DFT results

Calculations on RbSnAs (P6_3mc, #186) with DFT (PBEsol) yield a density of 4.707 g/cc, a nearest-neighbor distance averaged over all atoms of 2.947 Å, a length of lattice vector a of 4.151 Å, a lattice constant c of 13.20 Å and a ⟨d⟩ from the Rb site to its 6 NNs of 3.573 Å.

With PBEsol+DMFT at 600 K with U = 5.1 eV, paramagnetic, we obtain for KNaTi2O4 (R-3m, #166) (u: 5.1, double counting: following, kelvin: 600) a DMFT gap in the paramagnetic phase of 0.0 eV, an effective mass enhancement from dynamical mean-field theory of 2.0, a linear specific-heat coefficient γ (DMFT, per f.u.) of 26.2 mJ/(mol K²), a largest persistent on-site moment along one axis in the paramagnetic DMFT solution of 0.5 μB and a largest instantaneous local magnetic moment along one axis from DMFT of 1.34 μB.

Calculations on delafossite KCeS2 with DFT (r2SCAN) yield a computed smallest valence-to-conduction band separation at the same k-point of 0.91 eV.

Calculations on alpha-iron trifluoride with hybrid DFT (HSE06) yield a largest site-resolved magnetic moment of 4.12 μB, a saturation magnetization of 0.00 T and an energy of the lowest non-ferromagnetic order relative to the ferromagnetic state of -142 meV per magnetic atom. Experiment gives it an ordered moment of 4.45 μB (rhombohedral, for Fe, neutron diffraction) and a saturation magnetisation of 0.004 T (300 K, weak net moment of antiferromagnet).

Calculations on Th3Pt4 (I-43d, #220) with DFT (r2SCAN) yield a volume of 23.6 Å3/atom.

With DFT (PBE), we obtain for cesium manganese trichloride (Pm-3m, #221) a computed smallest valence-to-conduction band separation at the same k-point of 2.72 eV.

Calculations on Sr2Ca (P-3m1) with DFT (PBEsol) yield a formation energy from the elements of 0.02 eV per atom.

Calculations on caesium magnesium phosphate (P-3, #147) with DFT (r2SCAN) yield a magnetization M of 0.00 μ_B/atom.

With DFT (PBE), we obtain for CaZn2O3 (I4/mmm) (remark: doubtful) a hole conductivity effective mass (directional harmonic mean) of 0.975 m_0.

With DFT (r2SCAN), we obtain for LiTiF4 (I4_1md, #109) a density of 3.23 g/cc, an energy relative to competing phases of 14 meV per atom and a crystal binding energy relative to isolated atoms of 5.11 eV per atom.

Calculations on NaAgO (I4/mmm, #139) (+2% uniaxial strain along [001], other dimensions held) with DFT (PBE) yield a static dielectric constant of 6.7.

Calculations on Na7Lu8PdS16 (Cm, #8) with DFT (r2SCAN) yield a largest site-resolved magnetic moment of 0.56 μB, a saturation magnetization of 0.00 T and an energy of the lowest non-ferromagnetic order relative to the ferromagnetic state of -1 meV per magnetic atom.